{"formula": "L12 ScAl3", "sg": "Pm-3m", "case": "at 300 K", "xc": "r2SCAN", "frequency below which phonons contribute 50% of κ_L [cm-1]": 192, "frequency below which phonons contribute 90% of κ_L [cm-1]": 270}
{"formula": "ZnS", "sg": "P63mc", "case": "at 600 K", "xc": "r2SCAN", "frequency below which phonons contribute 50% of κ_L [cm-1]": 62, "frequency below which phonons contribute 90% of κ_L [cm-1]": 112}
{"formula": "monoclinic O₁₁Tb₂Te₄", "sg": "C2/c, monoclinic", "case": "absolute temperature 600 K", "xc": "r2SCAN", "frequency below which phonons contribute 50% of κ_L [cm-1]": 40, "frequency below which phonons contribute 90% of κ_L [cm-1]": 175}
{"formula": "MgO", "sg": "P63mc", "case": "at 600 K", "xc": "r2SCAN", "frequency below which phonons contribute 50% of κ_L [cm-1]": 189, "frequency below which phonons contribute 90% of κ_L [cm-1]": 376}
{"formula": "tetragonal Te₄Ti₅", "sg": "I4/m, tetragonal", "case": "absolute temperature 300 K", "xc": "r2SCAN", "remark": "These force constants put the top of the spectrum at 262 cm⁻¹, where frozen waves give 276, so the fit is doubtful", "frequency below which phonons contribute 50% of κ_L [cm-1]": 42, "frequency below which phonons contribute 90% of κ_L [cm-1]": 102}
{"formula": "rhombohedral LiMoO₂", "sg": "R3̄m, rhombohedral", "case": "absolute temperature 600 K", "xc": "r2SCAN+U", "frequency below which phonons contribute 50% of κ_L [cm-1]": 123, "frequency below which phonons contribute 90% of κ_L [cm-1]": 467}
{"formula": "GaRuF6", "sg": "R-3", "case": "at 300 K", "xc": "r2SCAN", "frequency below which phonons contribute 50% of κ_L [cm-1]": 72, "frequency below which phonons contribute 90% of κ_L [cm-1]": 176}
{"formula": "rhombohedral Cr₃InMg₂S₈", "sg": "R3̄m, rhombohedral", "case": "absolute temperature 600 K", "xc": "r2SCAN", "frequency below which phonons contribute 50% of κ_L [cm-1]": 52, "frequency below which phonons contribute 90% of κ_L [cm-1]": 157}
{"formula": "Th2N2Te", "sg": "I4/mmm", "case": "at 300 K", "xc": "r2SCAN", "frequency below which phonons contribute 50% of κ_L [cm-1]": 74, "frequency below which phonons contribute 90% of κ_L [cm-1]": 405}
{"formula": "monoclinic FeH₂O₇P₂", "sg": "C2/c, monoclinic", "case": "absolute temperature 600 K", "xc": "r2SCAN+U", "frequency below which phonons contribute 50% of κ_L [cm-1]": 65, "frequency below which phonons contribute 90% of κ_L [cm-1]": 247}
{"formula": "tetragonal InMoO₆Sn", "sg": "P4₂nm, tetragonal", "case": "absolute temperature 600 K", "xc": "r2SCAN+U", "frequency below which phonons contribute 50% of κ_L [cm-1]": 75, "frequency below which phonons contribute 90% of κ_L [cm-1]": 202}
{"formula": "orthorhombic As₄Ba₃Li₄", "sg": "Immm, orthorhombic", "case": "absolute temperature 300 K", "xc": "r2SCAN", "frequency below which phonons contribute 50% of κ_L [cm-1]": 40, "frequency below which phonons contribute 90% of κ_L [cm-1]": 100}
{"formula": "monoclinic F₁₁Mn₆O", "sg": "C2, monoclinic", "case": "absolute temperature 300 K", "xc": "r2SCAN+U", "frequency below which phonons contribute 50% of κ_L [cm-1]": 65, "frequency below which phonons contribute 90% of κ_L [cm-1]": 168}
{"formula": "triclinic AgCuO₈Se₂", "sg": "P1̄, triclinic", "case": "absolute temperature 300 K", "xc": "r2SCAN", "frequency below which phonons contribute 50% of κ_L [cm-1]": 51, "frequency below which phonons contribute 90% of κ_L [cm-1]": 164}
{"formula": "Ca6Se5S", "sg": "C2/m", "case": "at 300 K", "xc": "r2SCAN+rVV10", "frequency below which phonons contribute 50% of κ_L [cm-1]": 63, "frequency below which phonons contribute 90% of κ_L [cm-1]": 125}
{"formula": "triclinic Ca₂CuF₈Sr", "sg": "P1̄, triclinic", "case": "absolute temperature 300 K", "xc": "r2SCAN", "frequency below which phonons contribute 50% of κ_L [cm-1]": 60, "frequency below which phonons contribute 90% of κ_L [cm-1]": 241}
{"formula": "trigonal GaInO₆Te", "sg": "P3̄1c, trigonal", "case": "absolute temperature 600 K", "xc": "r2SCAN", "frequency below which phonons contribute 50% of κ_L [cm-1]": 75, "frequency below which phonons contribute 90% of κ_L [cm-1]": 195}
{"formula": "Sc2WO6", "sg": "P321", "case": "at 300 K", "xc": "r2SCAN", "frequency below which phonons contribute 50% of κ_L [cm-1]": 53, "frequency below which phonons contribute 90% of κ_L [cm-1]": 130}
{"formula": "monoclinic NdS₆Y₃", "sg": "P2₁/m, monoclinic", "case": "absolute temperature 600 K", "xc": "r2SCAN", "frequency below which phonons contribute 50% of κ_L [cm-1]": 49, "frequency below which phonons contribute 90% of κ_L [cm-1]": 125}
{"formula": "La2MgZnS5", "sg": "Cmc21", "case": "at 300 K", "xc": "r2SCAN", "frequency below which phonons contribute 50% of κ_L [cm-1]": 47, "frequency below which phonons contribute 90% of κ_L [cm-1]": 122}
{"formula": "Ac2SiI2", "sg": "R-3m", "case": "at 600 K", "xc": "r2SCAN+rVV10", "frequency below which phonons contribute 50% of κ_L [cm-1]": 33, "frequency below which phonons contribute 90% of κ_L [cm-1]": 86}
{"formula": "tetragonal CuGaO₄Rh", "sg": "P4₁22, tetragonal", "case": "absolute temperature 300 K", "xc": "r2SCAN", "frequency below which phonons contribute 50% of κ_L [cm-1]": 50, "frequency below which phonons contribute 90% of κ_L [cm-1]": 151}
{"formula": "tetragonal CaNa₂O₁₂P₄", "sg": "P4/nbm, tetragonal", "case": "absolute temperature 300 K", "xc": "r2SCAN", "frequency below which phonons contribute 50% of κ_L [cm-1]": 74}
{"formula": "orthorhombic CuMnTe₃Y", "sg": "Cmcm, orthorhombic", "case": "absolute temperature 300 K", "xc": "r2SCAN+rVV10", "frequency below which phonons contribute 50% of κ_L [cm-1]": 27, "frequency below which phonons contribute 90% of κ_L [cm-1]": 83}
{"formula": "rhombohedral DyNaSe₂", "sg": "R3̄m, rhombohedral", "case": "absolute temperature 600 K", "xc": "r2SCAN+rVV10", "frequency below which phonons contribute 50% of κ_L [cm-1]": 65, "frequency below which phonons contribute 90% of κ_L [cm-1]": 134}
{"formula": "orthorhombic AsHoS", "sg": "Pnma, orthorhombic", "case": "absolute temperature 600 K", "xc": "r2SCAN", "frequency below which phonons contribute 50% of κ_L [cm-1]": 84, "frequency below which phonons contribute 90% of κ_L [cm-1]": 159}
{"formula": "orthorhombic Ca₂O₅SnZn", "sg": "Cmc2₁, orthorhombic", "case": "absolute temperature 600 K", "xc": "r2SCAN", "frequency below which phonons contribute 50% of κ_L [cm-1]": 90, "frequency below which phonons contribute 90% of κ_L [cm-1]": 261}
{"formula": "monoclinic KP₂S₆Sm", "sg": "P2₁, monoclinic", "case": "absolute temperature 600 K", "xc": "r2SCAN", "frequency below which phonons contribute 50% of κ_L [cm-1]": 30, "frequency below which phonons contribute 90% of κ_L [cm-1]": 58}
{"formula": "MnGa2MoO6", "sg": "C2/c", "case": "at 300 K", "xc": "r2SCAN+U", "frequency below which phonons contribute 50% of κ_L [cm-1]": 64, "frequency below which phonons contribute 90% of κ_L [cm-1]": 159}
{"formula": "mullite-type BiMn₂O₅", "case": "absolute temperature 600 K", "xc": "r2SCAN+U", "frequency below which phonons contribute 50% of κ_L [cm-1]": 53, "frequency below which phonons contribute 90% of κ_L [cm-1]": 304}
{"formula": "monoclinic BiO₆ScSr₂", "sg": "P2₁/c, monoclinic", "case": "absolute temperature 600 K", "xc": "r2SCAN", "frequency below which phonons contribute 50% of κ_L [cm-1]": 52, "frequency below which phonons contribute 90% of κ_L [cm-1]": 173}
{"formula": "tetragonal LiNaS", "sg": "P4/nmm, tetragonal", "case": "absolute temperature 300 K", "xc": "r2SCAN", "frequency below which phonons contribute 50% of κ_L [cm-1]": 101, "frequency below which phonons contribute 90% of κ_L [cm-1]": 218}